Calculated properties

In3NPAs (P3m1) by PET-OMat-S (machine-learned potential) => unit cell volume 142.6 Å³, number of formula units Z 1